Simulation summary

When trigonal Hf2RhNi3Al2 intermetallic (P3m1) is calculated with PBEsol, the unit cell volume is 116.2 Å³, the number of formula units Z is 1 and the volume per atom is 14.52 Å³.
When Mg3Hg3S4Se2 (P3m1) is calculated with PET-OMAD-S (machine-learned potential), the unit cell volume is 300.6 Å³ and the number of formula units Z is 1.
When rhombohedral Ba2Pt intermetallic (R-3m) is calculated with PBE, the unit cell volume (hexagonal axes) is 412.0 Å³, the number of atoms in the cell is 9 and the volume per atom is 45.78 Å³.
We ran OFR2 on orthorhombic Cs4Cd2SnSi (cesium cadmium tin silicide) (Amm2) and found that its unit cell volume (16 atoms) is 666.6 Å³ and its volume per atom is 41.66 Å³.
We ran LDA on cubic RbNiF3 (rubidium nickel fluoride) (Pm-3m) and found that its unit cell volume is 61.87 Å³, its number of atoms in the cell is 5 and its volume per atom is 12.37 Å³.
When rhombohedral BaMnF6 (barium manganese fluoride) (R-3m) is calculated with PBEsol, the unit cell volume (hexagonal axes, Z = 3) is 324.7 Å³.
We ran r2SCAN+rVV10 on RbAcTe2 (Fm-3m) and found that its unit cell volume is 562.2 Å³ and its number of atoms in the cell is 16.
We ran PBEsol on hexagonal CuSeTeTi6 (P-6) and found that its unit cell volume is 145.8 Å³, its number of formula units Z is 1 and its volume per atom is 16.20 Å³.
We ran MACE-MPA-0 (machine-learned potential) on rhombohedral Co3GeSi3W (R3) and found that its unit cell volume (hexagonal axes, Z = 3) is 293.0 Å³.
When monoclinic C2GeSi2Sn (Cm) is calculated with PBEsol, the unit cell volume (12 atoms) is 181.0 Å³ and the volume per atom is 15.09 Å³.
When bcc Sn is calculated with LDA, the unit cell volume (2 atoms) is 50.63 Å³ and the volume per atom is 25.32 Å³.
We ran PBEsol on monoclinic TiCo8 intermetallic (C2/m) and found that its unit cell volume (Z = 2) is 193.4 Å³.
When tetragonal Ta3Te2 (tantalum telluride) (P4/nmm) is calculated with r2SCAN+rVV10, the unit cell volume is 224.6 Å³ and the number of formula units Z is 2.
We ran r2SCAN+rVV10 on triclinic C12H22N2O2S2 (P-1) and found that its unit cell volume (Z = 1) is 335.6 Å³.
We ran optB86b-vdW on orthorhombic Nb2Ru intermetallic (Fmmm) and found that its unit cell volume (Z = 4) is 198.8 Å³.
We ran rev-vdW-DF2 on AlInSi2Te6 (P312) and found that its unit cell volume is 302.4 Å³ and its number of formula units Z is 1.
We ran r2SCAN on cubic ordered Ga0.75Al0.25P (P-43m) and found that its unit cell volume (8 atoms) is 162.6 Å³.
When orthorhombic Ta2VC3 (tantalum vanadium carbide) (Immm) is calculated with PBE, the unit cell volume (12 atoms) is 127.2 Å³.
We ran r2SCAN on GaHf11N12 (P-6m2) and found that its unit cell volume is 288.0 Å³ and its number of formula units Z is 1.
We ran PBEsol on orthorhombic GeRu4Si (Pmn21) and found that its unit cell volume is 158.8 Å³, its number of formula units Z is 2 and its volume per atom is 13.23 Å³.
When Al2MnCu (P4/mmm) is calculated with PBEsol, the unit cell volume (Z = 1) is 50.95 Å³.
We ran PET-OMat-S (machine-learned potential) on hexagonal Na3Sb (P63/mmc) and found that its unit cell volume is 239.3 Å³, its number of formula units Z is 2 and its volume per atom is 29.92 Å³.
We ran AM05 on rhombohedral HgMg6Se3Te4 (R3m) and found that its unit cell volume (hexagonal axes) is 1298 Å³ and its number of formula units Z is 3.
When LaGdIr2P2O2 (P4mm) is calculated with r2SCAN, the unit cell volume is 133.1 Å³ and the number of formula units Z is 1.
We ran PBEsol+D3(BJ) on orthorhombic BiF3 (bismuth fluoride) (Cmcm) and found that its unit cell volume is 210.7 Å³ and its number of atoms in the cell is 16.
When tetragonal SrCuGe (strontium copper germanide) (I41md) is calculated with PBEsol, the unit cell volume (Z = 4) is 266.9 Å³.
When HfTiZn3Ga2Ge (Pmmm) is calculated with r2SCAN, the unit cell volume (Z = 1) is 124.0 Å³.
When orthorhombic VCrAs2 (vanadium chromium arsenide) (Pmn21) is calculated with PBEsol, the unit cell volume is 113.9 Å³ and the number of formula units Z is 2.
We ran MS2 on L12 Ni3Si and found that its unit cell volume is 41.13 Å³ and its number of atoms in the cell is 4.
When AuAsTe (P-1) is calculated with PBEsol, the unit cell volume is 144.5 Å³, the number of formula units Z is 2 and the volume per atom is 24.08 Å³.
We ran r2SCAN on monoclinic HLuO2 (P21/m) and found that its unit cell volume (8 atoms) is 82.64 Å³.
When orthorhombic Pb3Ge5 (lead germanide) (Amm2) is calculated with HSE06, the unit cell volume is 471.1 Å³ and the number of formula units Z is 2.